Computed values

Q: What does r²SCAN give for Ba2AgGa (P4/mmm, No. 123)?
A: The electric field gradient Vzz at Ga is 3.62 ×10²¹ V/m², the (Vxx − Vyy)/Vzz at the Ga site is 0.00, the modulus of the gallium nuclear quadrupole coupling e²Qq/h is 14.9 MHz and the highest zero-field quadrupole resonance frequency of the Ga nuclei is 7.47 MHz.